Simulation summary

rhombohedral CaMgS2 (R-3m, no. 166) | PBEsol | lowest optical phonon frequency at Γ (imaginary shown as negative): 175.1 cm⁻¹ | mean linear thermal expansivity at 300 K: 14.24 ppm/K | in-plane (⊥ c) coefficient of linear thermal expansion at 300 K: 14.41 ppm/K | linear thermal expansivity along c at 300 K: 13.90 ppm/K | average Grüneisen parameter at 300 K: 1.553 | isobaric heat capacity Cp at T = 300 K: 92.92 J/(mol K)